Calculated properties

Within r2SCAN meta-GGA, MgPd3Au3 in P63/m is found to have a magnitude of e²qQ/h at the Pd site of 35.7 MHz and a frequency of the uppermost Pd NQR line of 10.4 MHz.
The Ni<sub>Cu</sub> defect in Ta<sub>4</sub>CuGa in I422 (substituted fraction x = 1/4) was studied in PET-OMat-S (machine-learned potential), where its substitutional energy equals -0.8 eV.
Within r2SCAN meta-GGA, ZnSnO<sub>2</sub> in C2/m is found to have a volume per atom of 15 A^3/atom.
Within r2SCAN+U+rVV10, molysite (FeCl3) in R-3 (at 300 K) is found to have an a-axis lattice thermal conductivity of a single 100 nm grain of 3.4 W m⁻¹ K⁻¹, a b-axis κ<sub>ph</sub> within one 100 nm crystallite of 3.4 W m⁻¹ K⁻¹ and a lattice thermal conductivity along the c axis within a single 100 nm grain of 0.66 W m⁻¹ K⁻¹.
Ni<sub>6</sub>Au<sub>2</sub>SnPb<sub>11</sub> in Pm was studied in AM05 (remark: doubtful: it includes the strain energy of another functional's geometry), where its formation energy equals 0.0 eV/atom.
Y<sub>3</sub>Ir<sub>8</sub>In in R3m was studied in r2SCAN meta-GGA, where its electric field gradient (EFG) V<sub>zz</sub> at indium nuclei equals -0.95 ×10²¹ V/m², its asymmetry parameter of the electric field gradient at In equals 0.00, its magnitude of e²qQ/h at the In site equals 17.8 MHz and its frequency of the uppermost In NQR line equals 2.97 MHz.
Zr<sub>2</sub>AgNi<sub>3</sub>In<sub>2</sub> in P-4m2 (-1.5% axial strain in the [001] direction) was studied in SOGGA11, where its electronic DOS in a window of about ±0.2 eV centered on the Fermi energy equals 0.731 states/eV per atom, its strain energy equals 0.784 meV/atom and its uniaxial normal stress (compression negative) equals -0.760 GPa.
Within r2SCAN+rVV10, fcc Cu(110) grown on β-BaB<sub>2</sub>O<sub>4</sub>(11-20) is found to have a shortest distance across the interface of 1.97 Å and an interfacial dipole shift of 2.35 eV.
Within r2SCAN with HSE06 band edges, C on As's site in PtAs2 in Pa-3 (in the growth that favours it most) is found to have a formation energy (charge 0, Fermi level at VBM) of 3.70 eV and a formation energy (charge -1, Fermi level at VBM) of 3.71 eV.
Within MACE-MPA-0 (machine-learned potential), Nb4Mo3Cr in P4/mmm is found to have a volume per atom of 16 A^3/atom.
K<sub>3</sub>Mn<sub>2</sub>O<sub>8</sub> in C2/m was studied in r2SCAN+U, where its ρ × λ (worst axis) equals 318 ×10⁻¹⁶ Ω m² and its spin polarization P of the electric current equals 100 %.
Within r2SCAN meta-GGA, Hf<sub>3</sub>SiC in Cmcm is found to have a second-order elastic constant C<sub>44</sub> of 112 GPa, a second-order elastic constant C<sub>55</sub> of 132 GPa and a second-order elastic constant C<sub>66</sub> of 148 GPa.
Within r2SCAN meta-GGA, Ba3CaMgSi2N6 in Cc is found to have a mass density of 4.72 g cm⁻³, an energy relative to competing phases of 26 meV/atom and a cohesive energy E<sub>c</sub> of 4.87 eV/atom.
Within HSE06 hybrid DFT, CsHgBiF<sub>6</sub> in P312 is found to have an elastic stiffness constant C<sub>33</sub> of 16.97 GPa, an elastic stiffness constant C<sub>44</sub> of 7.43 GPa, a ν<sub>H</sub> of 0.356, a polycrystalline longitudinal elastic wave velocity v<sub>l</sub> of 2.383 km/s, a S-wave velocity of the polycrystalline material of 1.126 km/s and a θ<sub>D</sub> from elastic constants of 131.2 K.
Si<sub>7</sub>P<sub>9</sub>H<sub>3</sub> in P3 was studied in r2SCAN meta-GGA, where its bulk modulus B equals 24 GPa.
Sr<sub>2</sub>BiGaTe<sub>5</sub> in Cmc2<sub>1</sub> was studied in r2SCAN meta-GGA, where its r²SCAN bandgap excluding SOC equals 0.88 eV.